We ran r2SCAN, quasi-harmonic to first order, at constant pressure, with the electrons' part, if any on Cu2BeSnS4 (I-42m) and found that its heat capacity at constant pressure at room temperature (r2SCAN) is 176.8 J/(mol K).

When Sr$_{6}$Mg$_{23}$ (Fm-3m) is calculated with r2SCAN, quasi-harmonic to first order, at constant pressure, with the electrons' part, if any, the heat capacity at constant pressure at room temperature (r2SCAN) is 716 J/(mol K).

When ScVCrSn (F-43m) is calculated with r2SCAN, quasi-harmonic to first order, at constant pressure, with the electrons' part, if any, the heat capacity at constant pressure at room temperature (r2SCAN) is 95.2 J/(mol K).

When B2 CuZn is calculated with r2SCAN, quasi-harmonic to first order, at constant pressure, with the electrons' part, if any, the heat capacity at constant pressure at room temperature (r2SCAN) is 49.8 J/(mol K). As measured, CuZn (Pm-3m) has a heat capacity of 49.2 J/(mol K) (298 K).

We ran r2SCAN, quasi-harmonic to first order, at constant pressure, with the electrons' part, if any on CrCoSi (Pnma) and found that its heat capacity at constant pressure at room temperature (r2SCAN) is 64.5 J/(mol K).

We ran r2SCAN, quasi-harmonic to first order, at constant pressure, with the electrons' part, if any on RhCu$_{8}$ (I4/mmm) and found that its heat capacity at constant pressure at room temperature (r2SCAN) is 219.6 J/(mol K).

We ran r2SCAN, quasi-harmonic to first order, at constant pressure, with the electrons' part, if any on Mg5Pd6Ag4Si16 (F-43m) and found that its heat capacity at constant pressure at room temperature (r2SCAN) is 725 J/(mol K).

We ran r2SCAN, quasi-harmonic to first order, at constant pressure, with the electrons' part, if any on sibirskite (CaBO$_{2}$(OH)) and found that its heat capacity at constant pressure at room temperature (r2SCAN) is 85.8 J/(mol K).